Calculations on Mg2SeTe (P4/mmm, tetragonal) with PBEsol yield a unit cell volume of 92.56 Å³ and a number of formula units Z of 1.
With r2SCAN, we obtain for Li3Al2GaS6 (Cm, monoclinic) a conventional cell volume (24 atoms) of 421.4 Å³.
Calculations on MoSe2 (C2/m, monoclinic) with HSE06+D3 yield a cell volume of 229.8 Å³ and a number of formula units Z of 4.
With PBEsol, we obtain for Cd3Hg3S2Te4 (P3m1, trigonal) a cell volume (12 atoms) of 374.6 Å³ and a volume per atom of 31.22 Å³.
Calculations on NbSi (P213, cubic) with r2SCAN yield a volume of the unit cell of 128.3 Å³ and a number of formula units Z of 4.
Calculations on Mg4InGa (C2/m, monoclinic) with r2SCAN yield a unit cell volume of 254.2 Å³ and a number of formula units Z of 2.
Calculations on LaAu5F8 (I-4m2, tetragonal) with HSE06 yield a volume of the unit cell of 562.7 Å³ and a number of atoms in the cell of 28.
With PBEsol, we obtain for α-V2O5 a cell volume (Z = 2) of 177.9 Å³.
With optB86b-vdW, we obtain for MgZnScAlS5 (P3m1, trigonal) a volume of the unit cell (Z = 1) of 181.4 Å³.
With PBEsol, we obtain for Zr6CoAlSb (P-62c, hexagonal) a unit cell volume (18 atoms) of 362.3 Å³.
With r²SCAN+rVV10, we obtain for BeIn6F8 (F-43m, cubic) a unit cell volume (Z = 4) of 1228 Å³.
With revPBE, we obtain for Ta3NbO10 (Pm, monoclinic) a unit-cell volume of 199.2 Å³ and a number of formula units Z of 1.
Calculations on AuInClBr (Amm2, orthorhombic) with optB88-vdW yield a unit cell volume (Z = 2) of 206.5 Å³.
With PET-OMat-S (machine-learned potential), we obtain for B3P2Sb (Imm2, orthorhombic) a volume of the unit cell of 163.7 Å³ and a number of formula units Z of 2.
With r2SCAN, we obtain for CdGePAs (I212121) a cell volume (Z = 4) of 381.0 Å³.
Calculations on BaSrPb2O6 (Imm2, orthorhombic) with PBEsol yield a cell volume of 304.1 Å³, a number of formula units Z of 2 and a volume per atom of 15.20 Å³.
With r2SCAN, we obtain for Pt2Si3 (P-3m1, trigonal) a volume of the unit cell (Z = 1) of 80.41 Å³.
Calculations on Mg7PbS4Se2Te2 (I4mm) with PBEsol yield a unit cell volume of 686.3 Å³, a number of atoms in the cell of 32 and a volume per atom of 21.45 Å³.
With r2SCAN, we obtain for CsBeTaO4 (F-43m) a unit-cell volume of 517.7 Å³, a number of formula units Z of 4 and a volume per atom of 18.49 Å³.
With PET-MAD-S 1.6 (machine-learned potential), we obtain for Hf2TiCN2 (Pm, monoclinic) a volume of the conventional unit cell (12 atoms) of 135.1 Å³.
With r2SCAN, we obtain for In2GaSb2As (P3m1, trigonal) a volume of the unit cell (Z = 1) of 185.0 Å³ and a volume per atom of 30.83 Å³.
Calculations on Mn2FeGa (P4/mmm) with PBEsol yield a cell volume of 46.34 Å³ and a number of formula units Z of 1.
Calculations on Cd8Se4Te3S (R3m) with PBE yield a volume of the unit cell (hexagonal axes, 48 atoms) of 1517 Å³.
Calculations on In7P6Sb (R3m, rhombohedral) with SevenNet-l3i5 (machine-learned potential) yield a conventional cell volume (hexagonal axes, 42 atoms) of 1164 Å³.